When cubic Ag3AsSe4 (space group P-43m) is calculated with r2SCAN+rVV10, the cell volume per atom is 26 Å3/atom. When electrons in Ag2SnTeS2 (space group Imm2) is calculated with HSE06+SOC, the thermopower at 300 K for a doping level of 1e+18 cm⁻³ is -249 μV/K, the thermopower at 300 K for a doping level of 1e+19 cm⁻³ is -92 μV/K and the thermopower at 300 K for a doping level of 1e+20 cm⁻³ is -38 μV/K.